{"formula": "W2InGaO8", "sg": "Imm2", "case": "at 4.5 GPa", "xc": "HSE12", "electronic density of states near the Fermi level (within about 0.4 eV) [states/eV per atom]": 0.203}
{"formula": "ScNbB4", "sg": "P6/mmm", "xc": "r²SCAN", "r2SCAN resistivity of a square wire of width 8 nm at 300 K [micro-ohm cm]": 24.2}
{"formula": "Sc2GeS", "sg": "R-3m", "xc": "vdW-DF3-opt1", "V/N [Å³ per atom]": 18.7}
{"formula": "CaTiO(PO4)", "sg": "C2/c", "xc": "r2SCAN+U", "C46 [GPa]": 27.6}
{"formula": "Pt9ZnIn2", "sg": "P4/mmm", "xc": "r²SCAN", "Re(ε) at 633 nm": 3.7, "imaginary permittivity ε″ at 633 nm": 41}
{"formula": "Fr2Pb3I8", "sg": "C2/m", "xc": "r2SCAN+rVV10", "zz component of the Fr electric-field-gradient tensor in its principal axis system [×10²¹ V/m²]": -13.5, "asymmetry parameter η of the Fr EFG tensor": 0.18}
{"formula": "Gd2Ge2O7", "sg": "P4_12_12", "xc": "r²SCAN", "1D u_rms(Gd) at 0 K [Å]": 0.031, "1D u_rms(Ge) at 0 K [Å]": 0.035, "1D u_rms(O) at 0 K [Å]": 0.059}
{"formula": "WMoRuNi", "sg": "Pmm2", "case": "+1.6% uniaxial deformation along [010]", "xc": "r²SCAN", "longest center-to-vertex distance in the W coordination polyhedron [Å]": 2.752, "average transverse strain [%]": -0.483}
{"formula": "MnPS4", "sg": "P-1", "xc": "r2SCAN+rVV10", "energy above the convex hull [meV per atom]": 11, "cohesive energy Ec [eV/atom]": 3.77, "mass per unit volume [g/cm3]": 2.82}
{"formula": "CdCo(AsO4)(OH)", "sg": "Pnma", "xc": "r2SCAN+U", "average electron effective mass [mₑ]": 0.36}
{"formula": "C6H16CdN2O11", "sg": "C2/c", "xc": "r2SCAN+rVV10", "effective mass of holes in the a direction [mₑ]": 10}
{"formula": "KNbAs2O8", "sg": "P2_1/c", "xc": "HSE", "calculated E_gap [eV]": 5.31}
{"formula": "Rb3KU2Se6", "sg": "C2/m", "xc": "r2SCAN+rVV10 shifted to the HSE06 gap", "calculated absorption threshold measured from the band-gap energy [eV]": 0.10, "direct optical absorption onset E_onset at 10 μm⁻¹ [eV]": 3.35, "α_direct at λ = 589 nm [per μm]": 0.00, "limiting efficiency of a 0.5-micrometre-thick solar cell based on the direct absorption spectrum [%]": 8.4}
{"formula": "Rh4TcO8", "sg": "R-3m", "case": "u: 2.0, j: 0.58, double counting: following, bands: r2scan, kelvin: 600", "xc": "r2SCAN+DMFT at 600 K with U = 2 eV and J = 0.58 eV, paramagnetic", "max. long-lived local moment mz (DMFT, PM phase) [μ_B]": 2.51, "maximum DMFT instantaneous local moment √⟨m_z²⟩ [μ_B]": 2.76}
{"formula": "WMoSiGe3", "sg": "Cm", "xc": "HSEsol", "remark": "without LO-TO splitting", "highest optical phonon frequency at Γ [cm-1]": 371}
{"formula": "Ir2Si3", "sg": "P-3m1", "xc": "PET-OMat-S (machine-learned potential)", "V/N [Å³ per atom]": 14.8}
{"formula": "Ba2Ti4O9F2", "sg": "C2/m", "case": "CB electrons", "xc": "r2SCAN with spin–orbit coupling", "max. power factor/τ (T = 300 K) [×10¹⁰ W/(m K² s)]": 10, "max. power factor/τ (T = 600 K) [×10¹⁰ W/(m K² s)]": 15, "max. power factor/τ (T = 900 K) [×10¹⁰ W/(m K² s)]": 20}
{"formula": "YScSb2", "sg": "Pmmn", "xc": "r2SCAN+rVV10", "Sc–Sb nearest-neighbor distance [Å]": 2.93, "Y–Sb nearest-neighbor distance [Å]": 3.03}
{"formula": "K2Tc3S6", "sg": "C2/c", "xc": "r²SCAN", "n(K 3p) per atom summed over filled states": 6.0, "occupied K 3p band center relative to the valence band maximum [eV]": -13.83, "n(Tc 4d) per atom summed over filled states": 5.7, "occupied Tc 4d band center relative to the valence band maximum [eV]": -3.28, "n(S 3p) per atom summed over filled states": 4.6, "occupied S 3p band center relative to the valence band maximum [eV]": -3.10}
{"formula": "MgFeAl4", "sg": "Pmma", "xc": "r²SCAN", "Curie temperature [K]": 156, "T_MFA [K]": 326, "θCW [K]": 326, "magnon energy bandwidth [meV]": 406}
{"formula": "KMgAuSe2", "sg": "P2/c", "xc": "optB86b-vdW", "calculated smallest direct gap [eV]": 2.217}
{"formula": "CaLaAsSe", "sg": "R3m", "xc": "r2SCAN with spin–orbit coupling", "split-off energy Δso [eV]": 0.28, "spin splitting ΔEVB [meV]": 0.00, "spin splitting of the conduction band [meV]": 0.00, "k-linear conduction-band spin-splitting coefficient [eV Å]": 0.14}
{"formula": "pyrargyrite Ag3SbS3", "sg": "R3c", "xc": "r2SCAN+rVV10", "average electron effective mass [mₑ]": 0.45}
{"formula": "MnPt2Se6", "sg": "C2/m", "xc": "r2SCAN+rVV10 shifted to the HSE06 gap", "index of refraction along c at a wavelength of 589 nm": 3.36, "refractive index along a* (λ = 589 nm)": 3.95, "n (E ∥ b, λ = 589 nm)": 4.29}
{"formula": "CeAu4ZnGa", "sg": "P42/mmc", "xc": "OFR2", "remark": "doubtful: it includes the strain energy of another functional's geometry", "ΔEf [eV/atom]": -0.47}
{"formula": "Zr4Fe4Si7", "sg": "I4/mmm", "xc": "r²SCAN", "logarithmic volume derivative of the magnetic moment": 2.84, "bulk modulus −V(∂P/∂V) [GPa]": 157}
{"formula": "CoPd2ZrO6", "sg": "P1", "xc": "r²SCAN", "ΔEf [eV/atom]": -1.61}
{"formula": "Pr2Mo4O15", "sg": "P-1", "xc": "r²SCAN", "avg. Bader vol. (Pr) [Å^3]": 17.3, "avg. Bader vol. (Mo) [Å^3]": 10.4, "avg. Bader vol. (O) [Å^3]": 16.4}
{"formula": "CsRbGdLuO4(001) surface", "sg": "P2/m", "xc": "r2SCAN+rVV10", "surface energy γ [J m-2]": 0.61}
{"formula": "beta-HfF4", "xc": "r²SCAN", "remark": "without LO-TO splitting", "highest optical phonon frequency at Γ [cm-1]": 679}
{"formula": "C18H12N2O2Pt", "sg": "P21/c", "xc": "r2SCAN+rVV10 shifted to the HSE06 gap", "calculated absorption threshold measured from the band-gap energy [eV]": 0.15, "direct optical absorption onset E_onset at 10 μm⁻¹ [eV]": 2.41, "α_direct at λ = 589 nm [per μm]": 0.00, "limiting efficiency of a 0.5-micrometre-thick solar cell based on the direct absorption spectrum [%]": 10.2}
{"formula": "BaCaGe4O10", "sg": "P1", "xc": "r²SCAN", "cell parameter a [Å]": 5.582, "b lattice parameter [Å]": 5.629, "lattice parameter c [Å]": 6.980, "mass per unit volume [g/cm3]": 5.403, "nearest-neighbor distance averaged over all atoms [Å]": 1.867}